DFT results

We ran PBEsol+DMFT at 600 K with a fixed double counting on Mn₃FeAl₄ (space group P4/mmm) and found that its minimum of the magnetic-ion character at the VBM and at the CBM (DMFT, 0 if gapless or if the gap is set by a wide band) is 0.00 % and its mean long-time local moment on manganese in dynamical mean-field theory is 2.55 μB.
We ran PBEsol+DMFT at 600 K with a fixed double counting on B2 iron monosilicide (double counting: fixed, bands: pbesol, kelvin: 600) and found that its minimum of the magnetic-ion character at the VBM and at the CBM (DMFT, 0 if gapless or if the gap is set by a wide band) is 0.00 %.
When Ca₂CoPd₂Si (space group C2/m) (double counting: fixed, bands: pbesol, kelvin: 600) is calculated with PBEsol+DMFT at 600 K with a fixed double counting, the minimum of the magnetic-ion character at the VBM and at the CBM (DMFT, 0 if gapless or if the gap is set by a wide band) is 0.00 %.
When FeAl₁₂ (space group Im3̄) is calculated with PBEsol+DMFT at 600 K with a fixed double counting, the minimum of the magnetic-ion character at the VBM and at the CBM (DMFT, 0 if gapless or if the gap is set by a wide band) is 0.00 %.